Computed values

crystal & space group & system & method & remark & lowest ω$_{opt}$(Γ) (< 0 if imaginary) [1/cm] \\
\hline
MoPt & P4/mmm & - & PBEsol & - & 136.8 \\
yttrium pyrogermanate (Y$_{2}$Ge$_{2}$O$_{7}$) & C2/m & +2% (001) biaxial strain, out-of-plane dimension fixed & r2SCAN & doubtful: two programs disagree under PBEsol & 56.13 \\